{"formula": "cubic RhPSe", "sg": "P2₁3", "case": "point defect N_{Se}, at the chemical potential limit most favorable to the defect", "xc": "r2SCAN with HSE06 band edges", "formation energy (E_F = E_g/2) [eV]": 3.05}
{"formula": "cubic CsTaCl₆ (cesium hexachlorotantalate)", "sg": "F4̄3m", "xc": "SCAN", "remark": "doubtful", "m_h* (harmonic average over directions) [m0]": 2.169}
{"formula": "MgZrPd2Sb2", "sg": "I-42d", "xc": "r2SCAN shifted to the HSE06 gap", "index of refraction at 589 nm for light polarized perpendicular to the c-axis": 4.52, "c-axis refractive index at 589 nm": 4.35}
{"formula": "cubic AgAlCr₄S₈", "sg": "F4̄3m", "xc": "r2SCAN and PBEsol+U", "optical dielectric constant": 9.75, "phonon contribution to the static permittivity": 2.40, "RI": 3.12, "optical anisotropy Δn": 0.000, "electronic zero-frequency reflectivity R(0)": 0.265, "electronic polarizability α_e [Å³ per formula unit]": 45.6}
{"formula": "P-3m1 Ni2In3(0001) on P63/mmc WS2(0001)", "xc": "r2SCAN+rVV10", "shortest interatomic distance across the interface [Å]": 2.86, "dipole-induced potential shift at the interface [eV]": -0.22}
{"formula": "monoclinic KBa₂P₅O₁₅", "sg": "Pc", "xc": "r2SCAN", "remark": "without LO-TO splitting", "highest Γ-point phonon frequency [cm-1]": 1288}
{"formula": "monoclinic BaSn₇S₈", "sg": "Cm", "case": "temperature: 600, bands: hse06, carriers: holes, doping: 19", "xc": "AMSET without the carriers' screening of phonons (r2SCAN's bands fitted to HSE06's, with spin-orbit coupling)", "AMSET thermopower at 600 K for 10¹⁹ cm⁻³ hole doping [μV K⁻¹]": 343, "maximum p-type power factor at 600 K from AMSET [μW/(cm K²)]": 4.0, "maximum p-type power factor along the best axis at 600 K from AMSET [μW/(cm K²)]": 7.4, "AMSET peak σS² along the most favorable axis divided by σS² along the least favorable axis at equal p-type doping and 600 K": 8.4, "maximum p-type thermoelectric figure of merit at 600 K (assumed κ_L)": 0.21}
{"formula": "cubic CuF₃ (copper(III) fluoride)", "sg": "Im3̄", "xc": "r2SCAN", "d_NN(Cu–F) [Å]": 1.87}